Simulation summary

| Crystal | Symmetry | Theory | Result |
|---|---|---|---|
| La5NaS8 | I-4 | r²SCAN | unit cell volume (Z = 2) 671.0 Å³ |
| rhombohedral perovskite lanthanum aluminium oxide | - | optB88-vdW | unit cell volume (hexagonal axes, 30 atoms) 335.5 Å³; volume per atom 11.18 Å³ |